{"formula": "As2Mg2Ni", "sg": "P63/mmc", "xc": "r²SCAN", "absolute value of eQV_zz/h at the nickel nucleus [MHz]": 20.3, "highest ν_NQR(Ni) [MHz]": 10.1}
{"formula": "Cl6PuTlV", "sg": "P-31c", "xc": "r2SCAN+U", "maximum local spin magnetic moment μ_spin within a sphere [Bohr magnetons]": 4.72}
{"formula": "indium sesquioxide", "sg": "P31c", "xc": "LDA", "remark": "doubtful: the gap is so narrow that the bands may be crossed or inverted", "calculated minimum direct band gap [eV]": 0.140, "experimental value": "In2O3 (cubic, Ia-3): band gap 2.8 eV"}
{"formula": "copper(II) aluminate spinel", "case": "(111) surface plane, terminated by half a plane of Al, with Cu beneath", "xc": "r²SCAN", "E_surf [J m-2]": 2.11}
{"formula": "Nb4BeSi", "sg": "P4/mcc", "case": "(110) surface", "xc": "r²SCAN", "work function Φ [eV]": 3.68}
{"formula": "a-Al–Si–O–N (19.7 at.% Al, 19.7 at.% Si, 44.3 at.% O and 16.4 at.% N)", "xc": "r²SCAN", "remark": "a learned potential made the glass", "energy of formation [eV per atom]": -2.434}
{"formula": "GaVO4", "sg": "C2/m", "xc": "r2SCAN+U", "strongest IR peak position [cm⁻¹]": 489, "integrated intensity of the strongest infrared band [km/mol per formula unit]": 1835, "volume-normalised total infrared band strength [km/mol per Å³]": 126.31, "fraction of the total IR intensity in the strongest line [%]": 21, "ω_max(Γ) without LO-TO splitting [cm⁻¹]": 962}
{"formula": "Li2ZnSnSe4", "sg": "Pc", "xc": "r²SCAN", "remark": "signs depend on the cell's orientation", "ionic contribution to the Pockels coefficient r11 [pm/V]": -0.22, "ionic contribution to the Pockels coefficient r21 [pm/V]": -0.01, "ionic contribution to the Pockels coefficient r62 [pm/V]": 0.00, "ionic contribution to the Pockels coefficient r31 [pm/V]": -0.08, "ionic contribution to the Pockels coefficient r53 [pm/V]": 0.00, "ionic contribution to the Pockels coefficient r42 [pm/V]": 0.07}